Calculated properties

Within HSE06, La2AgCuSi2 (space group P-6m2) is found to have a unit cell volume of 135.9 Å³ and a number of formula units Z of 1.